Formula, Space group, Theory, Result
PtSi3Sr, I4mm, rev-vdW-DF2, unit-cell volume (Z = 2) 186.0 Å³
hydrogen silsesquioxane, R-3, r²SCAN+D4, "unit-cell volume (hexagonal axes, 84 atoms) 1027 Å³"
In2Ga2NSb3, P3m1, DFT-HSE06, unit-cell volume (8 atoms) 213.7 Å³
Co2Cs2O5, P-43m, r²SCAN+U, unit-cell volume 400.1 Å³; number of atoms in the cell 18